Crystal; Symmetry; Case; Method; Result
trigonal CsTiO6I; P312; (0001) biaxial strain, ε = -3%; GGA-PBEsol; "minimum optical phonon frequency ω_min at the Γ point (imaginary modes negative) 54.04 cm^-1; orientationally averaged electronic relative permittivity ε_r,∞ 3.605; zero-frequency electronic refractive index (directional average) 1.899; birefringence Δn (n_e − n_o) -0.357"
Mo6B3C; Amm2; -1% biaxial strain in the (001) plane; SevenNet-0 (machine-learned potential); minimum optical phonon frequency ω_min at the Γ point (imaginary modes negative) -96.19 cm^-1
tetragonal Ru4Cu; I4/m; -; MACE-MPA-0 (machine-learned potential); minimum optical phonon frequency ω_min at the Γ point (imaginary modes negative) 119.5 cm^-1
rhombohedral InGa5BAs7; R3m; -1.5% uniaxial strain parallel to [0001]; GGA-PBEsol; minimum optical phonon frequency ω_min at the Γ point (imaginary modes negative) 32.00 cm^-1
3R β-CuCNS; R3m; -; r2SCAN meta-GGA; "minimum optical phonon frequency ω_min at the Γ point (imaginary modes negative) 119.2 cm^-1; orientationally averaged electronic relative permittivity ε_r,∞ 4.596; zero-frequency electronic refractive index (directional average) 2.144; birefringence Δn (n_e − n_o) 0.556"
monoclinic Ga2S2Se; Cc; (001) biaxial strain, ε = -3%; HSE06 hybrid DFT; minimum optical phonon frequency ω_min at the Γ point (imaginary modes negative) 64.82 cm^-1
Rh3PtGa2; P-3m1; on the lattice of Rh3NiGa2; PET-OMat-S (machine-learned potential); minimum optical phonon frequency ω_min at the Γ point (imaginary modes negative) 86.98 cm^-1
orthorhombic LaYRu2Co2B4; C222; uniaxial [100] strain of +1.5%, laterally clamped; CHGNet 0.3.0 (machine-learned potential); minimum optical phonon frequency ω_min at the Γ point (imaginary modes negative) 43.93 cm^-1